First-principles data

YNi2Cu3 [P6/mmm] by r²SCAN => EFG tensor eigenvalue V$_{zz}$ for Cu 4.59 ×10²¹ V/m², Cu quadrupolar asymmetry parameter η$_{Q}$ 0.76, size of the Cu NMR quadrupolar coupling C$_{Q}$ 24.4 MHz, highest Cu NQR frequency 13.3 MHz
La2IrGa7 [P-4m2] by r²SCAN => product of resistivity and electron mean free path along the least favourable axis 43.0 ×10⁻¹⁶ Ω m²